First-principles data

## Sn8Nb13Hf5C12 (space group No. 10)
r2SCAN results
crystallographic density Dx: 9.27 g/cm3
signed distance to the hull of all other phases (positive above): 35 meV atom⁻¹
energy of cohesion: 6.73 eV per atom
density of states at the Fermi level: 0.48 per eV per atom

## crystalline MoTiN2 on amorphous HfSiO4 with 7 O/nm² between them
r2SCAN with HSE06 band edges results
remark: a learned potential made the glass; doubtful
hole barrier height: 2.819 eV

## C17H20F2N4O3S (space group No. 1)
r2SCAN+rVV10 results
bulk modulus B0: 15 GPa

## SnZn3O (space group No. 221), start: HSE06
G₀W₀@HSE06 with spin-orbit coupling results
G₀W₀ margin of the topological class: 3.83 eV
signed inversion gap at the G0W0 level (negative when bands are inverted): -3.93 eV
persistent inversion energy in the single-shot GW approximation: -3.83 eV

## HfSrO3 (space group No. 148)
r2SCAN results
Hf 5d electron count per atom (filled states): 1.7
VBM-referenced center of mass of the occupied Hf 5d partial DOS: -2.48 eV
O 2p electron count per atom (filled states): 5.1
VBM-referenced center of mass of the occupied O 2p partial DOS: -1.49 eV

## AuAgS4 (space group No. 13)
r2SCAN results
C46: -4.5 GPa

## Rb2SbF5 (space group No. 63)
r2SCAN results
C44: 8.0 GPa
C55: 24.0 GPa
C66: 13.7 GPa

## HfSiO4 (space group No. 141), P at the Si position adjacent to F at the O position (P_{Si}–F_{O})
HSE06 results
remark: some electrons of F_O–P_Si(-6) may be the host's own; F_O–P_Si(-6) may not be converged; the host may rearrange around F_O–P_Si(-6); the host may rearrange around F_O(-1); some electrons of P_Si(-5) may be the host's own; P_Si(-5) may not be converged
Eb (Fermi energy at the conduction band edge, energy cost of separating the pair): 1.39 eV